First-principles data

[r²SCAN] Ag2Au2Zn3 (space group C2/m): energy of formation = -0.14 eV per atom